SiO₂(amorphous)/HfO₂(largely crystalline) with a layer of 75% Mo–25% Ta mixed oxide by r²SCAN with HSE06's opening (remark: a learned potential made the glass) -> calculated slab band-gap energy 3.098 eV